First-principles data

With DFT-r2SCAN, we obtain for SrNi5Ge2Si [Cmcm] a D_calc of 6.99 g/cm³, an atomisation energy per atom of 4.63 eV/atom and a total DOS at the Fermi energy of 0.457 per eV per atom.
Calculations on Rb2YbF4 [Cmce] with DFT-r2SCAN yield a D_calc of 4.81 g/cm³, a formation energy with respect to competing phases of -2 meV per atom and an atomisation energy per atom of 4.36 eV/atom.
With DFT-r2SCAN, we obtain for Rb2OsO4 [Cmc21] a D_calc of 5.59 g/cm³, a formation energy with respect to competing phases of -56 meV per atom and an atomisation energy per atom of 4.56 eV/atom.
Calculations on TlAlTi2O6 [Immm] with r2SCAN+rVV10 yield a D_calc of 5.35 g/cm³ and an atomisation energy per atom of 6.26 eV/atom.
Calculations on InOH [Pmn21] with rev-vdW-DF2 yield a D_calc of 4.89 g/cm³ and a formation energy with respect to competing phases of 123 meV per atom.
Calculations on W2MnRuP4 [Pc] with DFT-r2SCAN yield a D_calc of 9.45 g/cm³, a formation energy with respect to competing phases of 81 meV per atom, an atomisation energy per atom of 5.34 eV/atom and a total DOS at the Fermi energy of 0.34 per eV per atom.
Calculations on CsFeGeO4 [P63] with DFT-r2SCAN yield a D_calc of 4.26 g/cm³, a formation energy with respect to competing phases of 15 meV per atom and an atomisation energy per atom of 4.78 eV/atom.
Calculations on AgCu3Ge4O12 [P2/m] with DFT-r2SCAN yield a D_calc of 5.13 g/cm³, a formation energy with respect to competing phases of 68 meV per atom and an atomisation energy per atom of 4.48 eV/atom.
With DFT-r2SCAN, we obtain for SnP (tin monophosphide) [P-3] a D_calc of 4.69 g/cm³, a formation energy with respect to competing phases of -25 meV per atom, an atomisation energy per atom of 3.38 eV/atom and a total DOS at the Fermi energy of 0.02 per eV per atom. In the lab, SnP (GeP type, tetragonal, I4mm) shows a density of 5.68 g/cm³ (high-pressure phase quenched to ambient, powder X-ray diffraction).
With r2SCAN+D4, we obtain for LiTaNF3 [P1] a D_calc of 5.55 g/cm³ and a formation energy with respect to competing phases of 190 meV per atom.
With DFT-PBE, we obtain for Ba2TaO3N [Cmcm] (ISPIN = 1) a D_calc of 7.41 g/cm³ and an atomisation energy per atom of 6.27 eV/atom.
With DFT-r2SCAN, we obtain for CsInSnTe4 [I-4] a D_calc of 4.70 g/cm³, a formation energy with respect to competing phases of 16 meV per atom and an atomisation energy per atom of 2.81 eV/atom.
Calculations on K2SnBr6 (potassium hexabromostannate) [P-4] with r2SCAN+rVV10 yield a D_calc of 3.23 g/cm³ and an atomisation energy per atom of 2.79 eV/atom. In experiments on K2SnBr6 (phase not stated), the density is 3.783 g/cm³.
Calculations on ZnIn2SiP4 [I-42m] with r2SCAN+rVV10 yield a D_calc of 4.22 g/cm³ and an atomisation energy per atom of 3.59 eV/atom.
With DFT-r2SCAN, we obtain for BaPb2Tm6S12 [P-6] a D_calc of 6.31 g/cm³ and a formation energy with respect to competing phases of 35 meV per atom.
Calculations on Li3V2O5 [C2/c] with r2SCAN+U yield a D_calc of 3.99 g/cm³ and a formation energy with respect to competing phases of 42 meV per atom.
With DFT-HSE06, we obtain for BaAgH3 [Pm-3m] a D_calc of 5.90 g/cm³ and a formation energy with respect to competing phases of 44 meV per atom.
Calculations on Li3PO2S2 [Pbca] with r2SCAN+rVV10 yield a D_calc of 2.25 g/cm³, a formation energy with respect to competing phases of 14 meV per atom and an atomisation energy per atom of 4.37 eV/atom.
Calculations on Ag3VS4 [P-43m] with r2SCAN+rVV10 yield a D_calc of 4.02 g/cm³, a formation energy with respect to competing phases of 51 meV per atom and an atomisation energy per atom of 3.76 eV/atom.
With r2SCAN+U, we obtain for Sr3Co2IrO9 [Cm] a D_calc of 6.56 g/cm³ and a formation energy with respect to competing phases of 44 meV per atom.
Calculations on LiHfSe2 [P3m1] with DFT-r2SCAN yield a D_calc of 6.61 g/cm³, a formation energy with respect to competing phases of 75 meV per atom, an atomisation energy per atom of 4.65 eV/atom and a total DOS at the Fermi energy of 0.36 per eV per atom.
With DFT-r2SCAN, we obtain for YZr2B5H [R-3m] a D_calc of 5.66 g/cm³, an atomisation energy per atom of 6.31 eV/atom and a total DOS at the Fermi energy of 0.195 per eV per atom.
With DFT-r2SCAN, we obtain for BiTcO4 [Cmcm] a D_calc of 7.78 g/cm³, an atomisation energy per atom of 4.83 eV/atom and a total DOS at the Fermi energy of 0.263 per eV per atom.
Calculations on Li4Cr3O8 [F222] with DFT-r2SCAN yield a D_calc of 3.91 g/cm³, a formation energy with respect to competing phases of 109 meV per atom, an atomisation energy per atom of 4.82 eV/atom and a total DOS at the Fermi energy of 0.45 per eV per atom.